First-principles data

Task: estimate the vdW-DF3-opt1 result for Mg₃Sc₂Os [#123].
Answer: unit cell volume (Z = 1) 123.8 Å³ and volume per atom 20.63 Å³

Q: What does LDA give for C [#166]?
A: The unit cell volume (hexagonal axes, 12 atoms) is 106.5 Å³ and the volume per atom is 8.879 Å³.

Q: What does PET-OMAD-S (machine-learned potential) give for CsKLi₂ZrS₄ [#3]?
A: The volume of the unit cell (9 atoms) is 240.8 Å³.

Task: estimate the GGA-PBEsol result for La2AuAgAl6 [P4mm].
Answer: conventional cell volume 206.0 Å³ and number of formula units Z 1

Q: What does GGA-PBEsol give for ZrBe₂ [#191]?
A: The volume of the conventional unit cell is 39.99 Å³ and the number of atoms in the cell is 3.

Q: What does r²SCAN give for bütschliite K₂CaC₂O₆?
A: The unit cell volume (hexagonal axes, 33 atoms) is 453.0 Å³.

Task: estimate the PET-OMat-S (machine-learned potential) result for TiSiC₂ [#186].
Answer: unit cell volume 95.42 Å³, number of formula units Z 2 and volume per atom 11.93 Å³

Task: estimate the r²SCAN result for Y₂MgCu₃ [#164].
Answer: unit cell volume (12 atoms) 228.8 Å³ and volume per atom 19.07 Å³

Task: estimate the PET-OMat-S (machine-learned potential) result for cubic ZnS.
Answer: unit cell volume 161.7 Å³ and number of formula units Z 4

Q: What does MACE-MPA-0+D3(BJ) (machine-learned potential) give for ordered Mg₀.₅Zn₀.₅O [#160]?
A: The unit-cell volume (hexagonal axes) is 289.0 Å³ and the number of atoms in the cell is 24.

Task: estimate the SevenNet-l3i5 (machine-learned potential) result for ZrO₂ [#12].
Answer: unit cell volume 369.2 Å³ and number of formula units Z 8

Q: What does PET-MAD-S 1.6+D3(BJ) (machine-learned potential) give for GaAlAsSb [#26]?
A: The unit cell volume is 204.2 Å³ and the number of atoms in the cell is 8.

Q: What does WC give for Mg₂STe [#156]?
A: The unit-cell volume is 110.1 Å³ and the number of formula units Z is 1.

Q: What does r²SCAN give for Ti₂Zn₅Sn [#55]?
A: The conventional cell volume (16 atoms) is 249.0 Å³.

Task: estimate the GGA-PBEsol result for Ta₃NbC₄ [#65].
Answer: unit-cell volume 175.4 Å³ and number of formula units Z 2

Q: What does MACE-MPA-0 (machine-learned potential) give for PdNiSi₂ [#31]?
A: The unit-cell volume is 107.9 Å³ and the number of formula units Z is 2.